Simulation summary

compound  symmetry  theory  result
KIn(TeO3)2  Pnma  revPBE+D3  cell volume (Z = 4) 646.8 Å³
titanium nitride  P63/mmc  PET-MAD-S 1.6 (machine-learned potential)  conventional cell volume 39.52 Å³; number of atoms in the cell 4